Within PET-MAD-S 1.6 (machine-learned potential), Y2Te3 (R-3c) is found to have a unit-cell volume (hexagonal axes) of 1079 Å³ and a number of formula units Z of 6. Rb2PoBr6 (I4/m) was studied in optB86b-vdW, where its unit-cell volume (Z = 2) equals 634.8 Å³. Within PET-OMAD-S+D3(BJ) (machine-learned potential), ZrPtSSe3 (Pm) is found to have a unit-cell volume (6 atoms) of 119.6 Å³. Rb2PbCl4 (C2/m) was studied in HSE (remark: doubtful: it relaxed to a cell whose proportions differ from the given one's by over 8%), where its unit-cell volume (Z = 2) equals 481.1 Å³ and its volume per atom equals 34.37 Å³.